CuNiF4 (P2_1/c, monoclinic), calculated at 300 K; r2SCAN+U; frequency below which heat is carried (50%): 77 cm-1; frequency below which heat is carried (90%): 196 cm-1